With DFT-r2SCAN, we obtain for a cubic Ti6Al2C(111) slab (space group Fm-3m) (4.7 Å thick) (remark: doubtful) a work function φ of 4.1 eV.

With r²SCAN+rVV10, we obtain for I41md NbAs(001) on R-3m PdCoO2(0001) a shortest nearest-neighbour distance across the interface of 2.51 Å.